First-principles data

Within MACE-MPA-0 (machine-learned potential), FeCo5Cd2 intermetallic (I4/mmm) is found to have a unit cell volume of 216.1 Å³, a number of formula units Z of 2 and a volume per atom of 13.51 Å³.